{"compound": "FeCoGa2", "space_group": "P4/mmm", "method": "r²SCAN", "shortest Co–Ga distance [Å]": 2.51, "shortest Fe–Ga distance [Å]": 2.51}
{"compound": "Zr6Co2Sn", "space_group": "Immm", "method": "r²SCAN", "density of states at the Fermi energy [per eV per atom]": 0.99}